Computed values

Nb2Ru5AlSi2 (space group P4/mbm), recoil-free γ-ray resonance absorption by ruthenium-99 / r2SCAN / mean IS (vs. metallic Ru) -0.30 mm/s